{"formula": "In2Al2N3As", "sg": "Cm", "xc": "HSE06 hybrid DFT", "theoretical band gap [eV]": 0.0}